First-principles data

1. Fe₂Co (space group No. 123): r²SCAN volume of the conventional unit cell (Z = 2) 68.94 Å³